## In2Ga2As3Bi [P3m1, No. 156]
DFT (PBEsol) results
cell volume (8 atoms): 220.4 Å³

## Pd5SnP [P4/mmm, No. 123]
r2SCAN meta-GGA results
cell volume: 109.2 Å³
number of formula units Z: 1
volume per atom: 15.60 Å³

## MnFe5P [P4/mmm]
HSE06 hybrid DFT results
remark: doubtful: the cell isn't fully relaxed
cell volume (7 atoms): 100.2 Å³

## AgZn5 [F-43m]
HSE06 hybrid DFT results
cell volume: 371.5 Å³
number of formula units Z: 4

## ZnGa2O2 [P21/m, No. 11]
r²SCAN+rVV10 results
cell volume: 762.6 Å³
number of atoms in the cell: 60

## Cs2VO3 [Cmcm, No. 63]
r²SCAN+U results
cell volume: 464.9 Å³
number of atoms in the cell: 24

## UBi [Fm-3m]
DFT-LDA results
cell volume (Z = 4): 237.1 Å³

## CsAcMnTe3 [P21/m, No. 11]
r²SCAN+rVV10 results
cell volume (12 atoms): 511.2 Å³
volume per atom: 42.60 Å³

## La2Zn2I [P-6m2, No. 187]
DFT (PBEsol) results
cell volume: 135.5 Å³
number of atoms in the cell: 5

## P4S3 [Pnma]
HSE06+D3 results
cell volume: 637.0 Å³
number of atoms in the cell: 28

## ZnSnO [P3m1, No. 156]
r²SCAN+rVV10 results
cell volume (12 atoms): 200.5 Å³

## SrMg2O3 [Pmm2, No. 25]
r2SCAN meta-GGA results
cell volume: 913.7 Å³
number of formula units Z: 12
volume per atom: 12.69 Å³

## Y2PdTe [R3m, No. 160]
DFT-LDA results
cell volume (hexagonal axes): 307.4 Å³
number of atoms in the cell: 12

## CrP [I41md, No. 109]
PET-OMat-S (machine-learned potential) results
cell volume (Z = 4): 98.22 Å³

## La3ZnO6 [Cmc21, No. 36]
r2SCAN meta-GGA results
cell volume (40 atoms): 637.6 Å³
volume per atom: 15.94 Å³

## Li3PrBi2 [P-3m1]
DFT (PBEsol) results
cell volume: 137.8 Å³
number of formula units Z: 1

## rhombohedral Bi
r²SCAN+rVV10 results
cell volume (hexagonal axes, 6 atoms): 213.5 Å³
volume per atom: 35.58 Å³

## LaYRu4Si4 [Cmmm, No. 65]
r2SCAN meta-GGA results
cell volume: 343.6 Å³
number of formula units Z: 2

## RbNi(SeH)Se [P21/m, No. 11]
r2SCAN meta-GGA results
cell volume (10 atoms): 249.9 Å³
volume per atom: 24.99 Å³

## RuNi3 [Pmmn, No. 59]
DFT-LDA results
cell volume: 86.63 Å³
number of formula units Z: 2

## tetradymite-type Sb2SeTe2
optB88-vdW results
cell volume (hexagonal axes): 474.3 Å³
number of atoms in the cell: 15

## Ta3VC2P2 [P-3m1]
PET-MAD-S 1.6 (machine-learned potential) results
cell volume: 207.0 Å³
number of atoms in the cell: 16

## Ba3La [Cmmm, No. 65]
r²SCAN+SOC results
cell volume (Z = 2): 443.4 Å³

## omega-phase Ti
DFT (PBE) results
cell volume: 51.18 Å³
number of atoms in the cell: 3

## Li5Ag4Sb3 [I-4m2, No. 119]
r2SCAN meta-GGA results
cell volume: 443.5 Å³
number of atoms in the cell: 24

## ThGa12 [Fm-3m, No. 225]
PET-OMat-S (machine-learned potential) results
cell volume (52 atoms): 1200 Å³
volume per atom: 23.07 Å³

## Be2GePbP4 [I-4]
HSE06 hybrid DFT results
cell volume (Z = 2): 303.4 Å³

## TaPd6Zn [P4/mmm, No. 123]
r2SCAN meta-GGA results
cell volume (Z = 1): 119.1 Å³

## C12H18O5 [P-1, No. 2]
r²SCAN+rVV10 results
cell volume: 552.3 Å³
number of formula units Z: 2

## EuOsRhB2 [F222, No. 22]
r2SCAN meta-GGA results
cell volume (40 atoms): 599.2 Å³

## AsTaO4 [Pnc2, No. 30]
r2SCAN meta-GGA results
cell volume (12 atoms): 152.8 Å³

## TaRhAl2 [P4/mmm, No. 123]
r2SCAN meta-GGA results
cell volume (4 atoms): 60.45 Å³